crystal, symmetry, method, remark, K/μ, longitudinal wave speed cL [km s⁻¹], transverse speed of sound [km s⁻¹], average speed of sound [km s⁻¹], Debye temperature [K], minimal lattice thermal conductivity (k_min) [W m⁻¹ K⁻¹], experiment
RbCu2TaTe4, Ama2, r²SCAN+rVV10, -, 2.55, 2.43, 1.23, 1.38, 131, 0.28, -
Sc12Cu6In, Im-3, DFT-r2SCAN, "metallic, and in good metals electrons carry most of the heat", 2.06, 5.30, 2.88, 3.21, 351, 0.83, -
Y2NiSn4, Amm2, DFT-r2SCAN, "metallic, and in good metals electrons carry most of the heat", 2.07, 4.12, 2.24, 2.50, 258, 0.58, -
UWB4, Cmmm, DFT-r2SCAN, "metallic, and in good metals electrons carry most of the heat", 1.17, 6.50, 4.10, 4.52, 612, 1.7, -
LiEuH3, Pm-3m, DFT-r2SCAN, -, 0.93, 4.77, 3.17, 3.47, 475, 1.3, -
Zr2TiZn6, P6/mmm, DFT-r2SCAN, "metallic, and in good metals electrons carry most of the heat", 1.58, 5.40, 3.16, 3.50, 411, 1.0, -
Ca2MgN2, P2_1/c, DFT-r2SCAN, -, 1.51, 6.52, 3.87, 4.29, 510, 1.3, -
ZrCo3B2, R-3m, DFT-r2SCAN, "metallic, and in good metals electrons carry most of the heat", 1.72, 7.63, 4.37, 4.85, 670, 2.0, -
NdCo4B, P6/mmm, DFT-r2SCAN, "metallic, and in good metals electrons carry most of the heat", 2.18, 5.46, 2.91, 3.25, 414, 1.1, -
Bi2Te2Se, P2_1/m, r²SCAN+rVV10, -, 3.31, 2.56, 1.19, 1.34, 124, 0.27, -
Zr9Zn4O3, P6_3/mmc, DFT-r2SCAN, "metallic, and in good metals electrons carry most of the heat", 1.96, 5.65, 3.11, 3.47, 405, 1.0, -
BaCu3P3, Pm-3n, DFT-r2SCAN, "metallic, and in good metals electrons carry most of the heat", 3.94, 4.69, 2.04, 2.31, 258, 0.69, -
TiO2, Pnma, DFT-r2SCAN, -, 1.13, 4.62, 2.94, 3.23, 379, 0.90, "TiO2 (rutile, P42/mnm): longitudinal speed of sound = 9.253 km/s (single crystal, 298 K, Hill average from single-crystal constants, ultrasonic pulse), transverse speed of sound = 5.14 km/s (polycrystal, Hill average from single-crystal data), Debye temperature = 781 K (from elastic constants, averaged acoustic velocities)"
VCrRhIr, Pmmm, DFT-r2SCAN, "metallic, and in good metals electrons carry most of the heat", 1.95, 5.77, 3.18, 3.55, 443, 1.2, -
Mg2Pd3Ag, Cmmm, DFT-r2SCAN, "metallic, and in good metals electrons carry most of the heat", 2.82, 4.56, 2.24, 2.51, 298, 0.80, -
C14H18N12NiO8, P-1, r²SCAN+rVV10, -, 2.27, 3.75, 1.98, 2.21, 311, 0.96, -